{"formula": "CuSnBi", "sg": "F-43m", "xc": "r2SCAN meta-GGA", "lowest optical phonon at the zone centre (negative if imaginary) [cm⁻¹]": 73.11}
{"formula": "CsKH2Br4", "sg": "I422", "case": "on the lattice of CsKH2Cl4", "xc": "HSE06 hybrid DFT", "lowest optical phonon at the zone centre (negative if imaginary) [cm⁻¹]": 17.83}
{"formula": "CdInGaTe₂S₂", "sg": "P1", "case": "lattice parameters set to ZnInGaTe₂S₂ values", "xc": "r2SCAN meta-GGA", "lowest optical phonon at the zone centre (negative if imaginary) [cm⁻¹]": 56.10, "mean electronic relative permittivity": 7.454, "long-wavelength refractive index (mean over directions)": 2.730}
{"formula": "Ga₄P₂AsSb", "sg": "P3m1", "case": "+1% [1-100] uniaxial strain", "xc": "DFT (PBEsol)", "lowest optical phonon at the zone centre (negative if imaginary) [cm⁻¹]": 39.77}
{"formula": "TaAg₂Cu₃", "sg": "P4mm", "xc": "DFT (PBEsol)", "lowest optical phonon at the zone centre (negative if imaginary) [cm⁻¹]": 75.72}
{"formula": "YAuSi", "sg": "P-62m", "xc": "DFT (PBEsol)", "lowest optical phonon at the zone centre (negative if imaginary) [cm⁻¹]": 58.51}
{"formula": "Cs₃RbS₂", "sg": "P-4m2", "case": "pressure: 0.5 GPa", "xc": "r2SCAN meta-GGA", "lowest optical phonon at the zone centre (negative if imaginary) [cm⁻¹]": 41.24, "mean electronic relative permittivity": 3.248, "long-wavelength refractive index (mean over directions)": 1.802, "birefringence (extraordinary less ordinary index)": 0.000}
{"formula": "YScAl₂N₄", "sg": "P4mm", "xc": "r²SCAN+D3(BJ)-ATM", "lowest optical phonon at the zone centre (negative if imaginary) [cm⁻¹]": -230.0}
{"formula": "Ni₂AuIn", "sg": "P4/mmm", "xc": "vdW-DF3-opt2", "lowest optical phonon at the zone centre (negative if imaginary) [cm⁻¹]": 95.22}
{"formula": "YAg2Si2", "sg": "I4/mmm", "xc": "HISS", "lowest optical phonon at the zone centre (negative if imaginary) [cm⁻¹]": 92.17}
{"formula": "TaPd3", "sg": "Pmmn", "case": "on the lattice of TaNi3", "xc": "DFT (PBEsol)", "lowest optical phonon at the zone centre (negative if imaginary) [cm⁻¹]": 154.1}
{"formula": "Co2N", "sg": "Pnnm", "case": "+5.4% shear strain between [010] and [100]", "xc": "HSE06 hybrid DFT", "lowest optical phonon at the zone centre (negative if imaginary) [cm⁻¹]": 53.07}
{"formula": "YCuSnS₃", "sg": "P2₁/m", "xc": "PET-OMAD-S (machine-learned potential)", "lowest optical phonon at the zone centre (negative if imaginary) [cm⁻¹]": 40.27}
{"formula": "bismuth niobate", "sg": "Cmc2₁", "case": "(001) biaxial strain, ε = +2%", "xc": "r2SCAN meta-GGA", "lowest optical phonon at the zone centre (negative if imaginary) [cm⁻¹]": -234.4, "mean electronic relative permittivity": 5.954, "long-wavelength refractive index (mean over directions)": 2.440}
{"formula": "In₃Al₂P₂Sb₃", "sg": "R3m", "xc": "DFT (PBEsol)", "lowest optical phonon at the zone centre (negative if imaginary) [cm⁻¹]": 25.70}
{"formula": "YMn₂Ga₂C", "sg": "P4/mmm", "xc": "DFT (PBEsol)", "lowest optical phonon at the zone centre (negative if imaginary) [cm⁻¹]": 139.1}
{"formula": "Si₇C", "sg": "I-42m", "case": "pressure: 10 GPa", "xc": "r2SCAN meta-GGA", "lowest optical phonon at the zone centre (negative if imaginary) [cm⁻¹]": 164.7, "mean lattice thermal conductivity at 300 K [W/(m K)]": 102.9, "lattice thermal conductivity across the c axis at 300 K [W/(m K)]": 108.0, "lattice thermal conductivity along the c axis at 300 K [W/(m K)]": 92.93, "mean lattice thermal conductivity at 300 K with a single isotope of each element [W/(m K)]": 108.5}
{"formula": "rucklidgeite (PbBi2Te4)", "sg": "R-3m", "xc": "r²SCAN+rVV10", "lowest optical phonon at the zone centre (negative if imaginary) [cm⁻¹]": 28.51}
{"formula": "RbLiZnF₆", "sg": "P312", "case": "-1.5% [0001] uniaxial strain", "xc": "PET-OMAD-S (machine-learned potential)", "lowest optical phonon at the zone centre (negative if imaginary) [cm⁻¹]": 64.10}
{"formula": "Pt₂InZn", "sg": "Pmmm", "xc": "DFT (PBEsol)", "lowest optical phonon at the zone centre (negative if imaginary) [cm⁻¹]": 67.14, "electron-phonon coupling constant λ": 0.233, "electrons' mean free path at 300 K [nm]": 25.22}
{"formula": "Ga₅N₄P", "sg": "R3m", "xc": "DFT (PBEsol)", "lowest optical phonon at the zone centre (negative if imaginary) [cm⁻¹]": 63.39}
{"formula": "sodium gallate", "sg": "R-3m", "case": "(0001) biaxial strain, ε = +1%", "xc": "PET-OMat-S (machine-learned potential)", "lowest optical phonon at the zone centre (negative if imaginary) [cm⁻¹]": 158.1}
{"formula": "SrMgLa2", "sg": "Pmm2", "xc": "DFT (PBEsol)", "lowest optical phonon at the zone centre (negative if imaginary) [cm⁻¹]": 31.62}
{"formula": "AsOF", "sg": "Pna2₁", "case": "+1% [001] uniaxial strain", "xc": "HSE06+D3(BJ)", "lowest optical phonon at the zone centre (negative if imaginary) [cm⁻¹]": 49.75}
{"formula": "SrAg₂PbCl₆", "sg": "R-3", "xc": "DFT (PBEsol)", "lowest optical phonon at the zone centre (negative if imaginary) [cm⁻¹]": 36.75, "mean electronic relative permittivity": 3.816, "long-wavelength refractive index (mean over directions)": 1.954, "birefringence (extraordinary less ordinary index)": 0.060}
{"formula": "Ni₃As₂O₈", "sg": "P-1", "xc": "DFT (PBEsol)", "lowest optical phonon at the zone centre (negative if imaginary) [cm⁻¹]": 106.1}
{"formula": "Na₂NiZnO₄", "sg": "P2/m", "case": "-2.4% [100] uniaxial strain", "xc": "HSE06 hybrid DFT", "lowest optical phonon at the zone centre (negative if imaginary) [cm⁻¹]": 147.8}
{"formula": "HfSn₄S₆Se₄", "sg": "P3m1", "case": "(0001) biaxial strain, ε = +0.75%", "xc": "PET-OMat-S+D3(BJ) (machine-learned potential)", "lowest optical phonon at the zone centre (negative if imaginary) [cm⁻¹]": 14.64}
{"formula": "La₂CoSn", "sg": "R3m", "xc": "DFT (PBEsol)", "lowest optical phonon at the zone centre (negative if imaginary) [cm⁻¹]": 80.63}
{"formula": "Al2ZrN2", "sg": "R-3m", "case": "on the lattice of Sc2ZrN2", "xc": "r²SCAN+D3(BJ)", "lowest optical phonon at the zone centre (negative if imaginary) [cm⁻¹]": 112.9}
{"formula": "CuNiZn₂", "sg": "P4/mmm", "xc": "DFT (PBEsol)", "lowest optical phonon at the zone centre (negative if imaginary) [cm⁻¹]": 132.2}
{"formula": "Al₅P₃As₂", "sg": "Imm2", "case": "pressure: 4 GPa", "xc": "r2SCAN meta-GGA", "lowest optical phonon at the zone centre (negative if imaginary) [cm⁻¹]": 83.69, "mean lattice thermal conductivity at 300 K [W/(m K)]": 48.56, "mean lattice thermal conductivity at 300 K with a single isotope of each element [W/(m K)]": 48.56}